Simulation summary

With r²SCAN+rVV10, we obtain for tetragonal iron selenide (temp. 300 K) a median velocity of phonons carrying heat along the best-conducting direction of 1.6 km/s and a median τ of heat-carrying phonons along the κ$_{max}$ direction of 14 ps.
Calculations on K$_{2}$B$_{12}$H$_{12}$ (potassium dodecahydro-closo-dodecaborate) (space group No. 202) (temp. 300 K) with r2SCAN yield a median heat-carrier speed of 2.3 km/s.
With r²SCAN+rVV10, we obtain for Ti$_{2}$TeSe$_{6}$ (space group No. 12) (temp. 300 K) a median velocity of phonons carrying heat along the best-conducting direction of 2.5 km/s and a median τ of heat-carrying phonons along the κ$_{max}$ direction of 27 ps.
With r²SCAN+rVV10, we obtain for TaOI2 (space group C2/m) (at 600 K) a median velocity of phonons carrying heat along the best-conducting direction of 5.0 km/s and a median τ of heat-carrying phonons along the κ$_{max}$ direction of 3.5 ps.
Calculations on PbO$_{2}$ (lead dioxide) (space group No. 12) (temp. 600 K) with r2SCAN yield a median velocity of phonons carrying heat along the best-conducting direction of 2.0 km/s and a median τ of heat-carrying phonons along the κ$_{max}$ direction of 6.1 ps.
Calculations on Sr$_{2}$YCu$_{2}$AlO$_{7}$ (space group No. 46) (temp. 600 K) with r2SCAN yield a median velocity of phonons carrying heat along the best-conducting direction of 2.2 km/s and a median τ of heat-carrying phonons along the κ$_{max}$ direction of 0.71 ps.
With r2SCAN, we obtain for BaSbO$_{2}$Cl (space group No. 63) (temp. 600 K) a median velocity of phonons carrying heat along the worst-conducting direction of 1.7 km/s and a median phonon lifetime (heat-carrying modes, minimum-κ direction) of 13 ps.
Calculations on SbOSe (space group C2) (at 600 K) with r²SCAN+rVV10 yield a median velocity of phonons carrying heat along the worst-conducting direction of 1.0 km/s and a median phonon lifetime (heat-carrying modes, minimum-κ direction) of 3.0 ps.
With r2SCAN, we obtain for BaMgPF (space group No. 129) (temp. 600 K) a median velocity of phonons carrying heat along the worst-conducting direction of 2.0 km/s and a median phonon lifetime (heat-carrying modes, minimum-κ direction) of 35 ps.
With r²SCAN+rVV10, we obtain for BiSbTe$_{3}$ (space group No. 10) (temp. 300 K) a median velocity of phonons carrying heat along the best-conducting direction of 1.2 km/s and a median τ of heat-carrying phonons along the κ$_{max}$ direction of 24 ps.
With r²SCAN+rVV10, we obtain for monoclinic germanium phosphide (temp. 600 K) a median velocity of phonons carrying heat along the worst-conducting direction of 0.85 km/s and a median phonon lifetime (heat-carrying modes, minimum-κ direction) of 25 ps.
Calculations on YAsS$_{4}$ (space group No. 2) (temp. 600 K) with r²SCAN+rVV10 yield a median velocity of phonons carrying heat along the best-conducting direction of 1.8 km/s and a median τ of heat-carrying phonons along the κ$_{max}$ direction of 6.2 ps.
Calculations on BaGaAlS4 (space group P4/nbm) (at 600 K) with r²SCAN+rVV10 yield a median velocity of phonons carrying heat along the best-conducting direction of 2.9 km/s and a median τ of heat-carrying phonons along the κ$_{max}$ direction of 2.1 ps.
With r2SCAN, we obtain for CaBi$_{2}$O$_{4}$ (space group No. 12) (temp. 300 K) a median velocity of phonons carrying heat along the worst-conducting direction of 1.5 km/s and a median phonon lifetime (heat-carrying modes, minimum-κ direction) of 19 ps.
With r²SCAN+rVV10, we obtain for Ba2GaSnP (space group P21/m) (at 300 K) a median velocity of phonons carrying heat along the worst-conducting direction of 1.1 km/s and a median phonon lifetime (heat-carrying modes, minimum-κ direction) of 18 ps.
With r²SCAN+rVV10, we obtain for MgHgSe$_{2}$ (space group No. 31) (temp. 300 K) a median velocity of phonons carrying heat along the best-conducting direction of 1.4 km/s and a median τ of heat-carrying phonons along the κ$_{max}$ direction of 3.6 ps.